Computed values

When hexagonal Ni3C in P6_322 is calculated with r2SCAN meta-GGA, the plasma energy is 4.32 eV, the Fermi-surface rms average of vF is 3.41 ×10⁵ m/s, the resistivity–mean free path product (ρλ) is 9.35 ×10⁻¹⁶ Ω m², the lowest free-carrier plasma energy is 3.96 eV, the maximum plasma energy ħω_p is 4.95 eV and the ρ0λ along the best axis is 7.12 ×10⁻¹⁶ Ω m².
We ran PET-MAD-S 1.6 (machine-learned potential) on SbAs3Te6 in P21/m (remark: without LO-TO splitting) and found that its ω_max(Γ) is 206 cm-1.